According to DFT (r2SCAN), Y₃Pt₄Ga₂ [C2/m] has a N(E_F) including spin-orbit coupling of 0.49 per eV per atom.
According to DFT (r2SCAN), Zr₂Rh₂Sn [P4/mbm] has a N(E_F) including spin-orbit coupling of 0.46 per eV per atom.
According to DFT (r2SCAN), PdPt₃Ge₄ [Pm] has a N(E_F) including spin-orbit coupling of 0.26 per eV per atom.
At the DFT (r2SCAN) level, Ce₂Sn₅ [Cmmm] shows a N(E_F) including spin-orbit coupling of 0.59 per eV per atom.
At the DFT (r2SCAN) level, Ca₂Pt₂P [C2/c] shows a N(E_F) including spin-orbit coupling of 0.40 per eV per atom and a cohesive energy including spin-orbit coupling of 4.62 eV per atom.
At the r²SCAN+rVV10 level, Sb3Te2 [R-3m] shows a N(E_F) including spin-orbit coupling of 0.55 per eV per atom.
According to DFT (r2SCAN), Ti₂WSn [P4/mmm] has a N(E_F) including spin-orbit coupling of 0.36 per eV per atom.
According to DFT (r2SCAN), ZrTiCSb [P6̄m2] has a N(E_F) including spin-orbit coupling of 0.57 per eV per atom.